V₂Co₂Ir₂ZnAl (space group P4̄m2, No. 115)
functional: r²SCAN
colour CIELAB (L*): 81
colour CIELAB (a*): -4
colour CIELAB (b*): 1
colour CIELAB (C*): 4

Ba₃Fe₂Sn₇ intermetallic (space group Cmmm, No. 65)
functional: r²SCAN
formation energy: -0.33 eV per atom

six-layer hexagonal BaRuO₃
functional: BEEF-vdW
remark: doubtful: it includes the strain energy of another functional's geometry
formation energy: -1.85 eV per atom

PrInO3 (space group Pnma), Mg on Pr's site
functional: r²SCAN with HSE06 band edges
emission width at 300 K (electron capture at charge 0): 0.67 eV

CaYbBr4 (space group C2/m)
functional: r²SCAN+rVV10 shifted to the HSE06 gap
refractive index at long wavelengths: 1.78
electronic permittivity: 3.17
refractive index at 589 nm: 1.82
birefringence at long wavelengths: 0.076
birefringence at 589 nm: 0.100
Abbe number: 21

C14H16MnN2O6 (space group P21/c)
functional: r²SCAN+rVV10
quadrupole coupling size (Mn): 16.5 MHz
highest NQR line (Mn): 4.82 MHz

Sr2Au2ZnSi5 (space group Amm2), -0.5% uniaxial strain along [100]
functional: PBEsol
lowest optical phonon at the zone centre (negative if imaginary): 68.50 cm⁻¹

NaSi (sodium silicide) (space group C2/c, No. 15), missing Si atom, site 8f at 0.06 0.2 0.69
functional: r²SCAN with HSE06 band edges
emission width at 300 K (electron capture at charge +1): 0.32 eV

Ag15Al8B8Se32Br (space group P2)
functional: r²SCANh
magnetic moment: 0.00 μB per atom

RaCrS2 (space group P4/nmm), Cl substituting for S (6-fold site), 1 in 16
functional: PBEsol
lattice constant a: 4.608 Å
lattice constant c: 9.100 Å
mean distance from the doped site to its nearest neighbour: 2.577 Å
change in volume per atom: 0.487 %

MnFe₃Ga₂ intermetallic (space group C2/c, No. 15)
functional: r²SCAN
site moments (Mn): 3.12 μB

FeIrAl₂ intermetallic (space group Fm3̄m, No. 225)
functional: r²SCAN
absorption of a small sphere in water (400 to 700 nm): 19 μm²/μm³
absorption of a small sphere in water (700 to 1350 nm): 5.5 μm²/μm³

Pd₄PtBi₂ intermetallic (space group C2/m, No. 12)
functional: r²SCAN
elastic constant (C11): 169 GPa
elastic constant (C12): 112 GPa
elastic constant (C13): 109 GPa
elastic constant (C22): 142 GPa
elastic constant (C23): 117 GPa
elastic constant (C33): 163 GPa

Pb₃Hf₂O₇ (lead hafnium oxide) (space group I4/mmm, No. 139)
functional: SevenNet-0 (machine-learned potential)
remark: without LO-TO splitting
highest zone-center phonon: 696 cm⁻¹

CsScHf3N5 (space group P2/m), (001) surface
functional: r²SCAN+rVV10
surface energy: 0.04 J/m²

YSc2Ga6 (space group P6/mmm)
functional: r²SCAN
unscreened plasma energy of free electrons: 4.88 eV
least unscreened plasma energy over polarisations: 4.48 eV
lowest plasmon: 14.96 eV
sunlight absorbed by an opaque piece: 43 %
daylight through a 10 nm film: 17 %
width of hyperbolic range: 0.00 eV

Cs₂UO₂Se₂ (space group C2/m, No. 12), at 300 K
functional: r²SCAN+rVV10
lattice thermal conductivity: 1.5 W/(m K)
isotopically pure lattice thermal conductivity: 1.5 W/(m K)
lattice thermal conductivity in 100 nm grains: 1.2 W/(m K)
lattice thermal diffusivity: 1.2 mm²/s
isochoric heat capacity: 1.29 MJ/(m³ K)
heat capacity weighted anharmonic linewidth percent of frequency: 2.1

monoclinic HfO₂ (space group P2₁/c, No. 14), Sr-on-Hf substitution adjacent to a Ti-on-Hf substitution
functional: r²SCAN
remark: the host may rearrange around Sr_Hf–Ti_Hf(0)
transition level above valence band (0/-2): 0.58 eV

NiPt intermetallic (space group C2/m, No. 12), (201̄) facet, top layer Ni, then Pt
functional: r²SCAN
work function: 4.59 eV

CaCuAg intermetallic (space group Imma, No. 74)
functional: r²SCAN
volume: 19.6 Å³ per atom

Na₂In₂SiS₆ (space group Cc, No. 9)
functional: r²SCAN
hole mass (at 2° from [101]): 1.7 m_e
hole mass (at 3° from [10−1]): 6.8 m_e
hole mass (along b): 8.2 m_e

4H-Ge (space group P6₃/mmc, No. 194), valence-band holes
functional: r²SCAN + SOC
remark: The undoped crystal's own electrons and holes change the coefficient by 10 μV/K or more up to 10¹⁸ per cm³ at 300 K, up to 10¹⁹ at 600 K and up to 10²⁰ at 900 K, and the second set's often at heavier doping and lower temperature too. Those values, of which some even have their sign reversed, hang on the gap, and on giving electrons and holes the same relaxation time. r2SCAN usually makes a gap too narrow
Seebeck coefficient at 900 K (doping 1e+18 per cm³): -168 μV/K
Seebeck coefficient at 900 K (doping 1e+19 per cm³): -32 μV/K
Seebeck coefficient at 900 K (doping 1e+20 per cm³): 169 μV/K

Ga₂AlN₃ (gallium aluminum nitride) (space group Imm2, No. 44), N on the Ga site
functional: r²SCAN with HSE06 band edges
transition level above valence band (+2/+1): 0.73 eV
transition level below conduction band (+2/+1): 3.03 eV
transition level above valence band (+1/0): 2.20 eV
transition level below conduction band (+1/0): 1.57 eV
transition level above valence band (0/-1): 2.21 eV
transition level below conduction band (0/-1): 1.56 eV

NiSi(BO₃)₂ (space group R3̄, No. 148)
functional: r²SCAN+U
electron mass (in the ab plane): 7.0 m_e
electron mass (along c): 9.2 m_e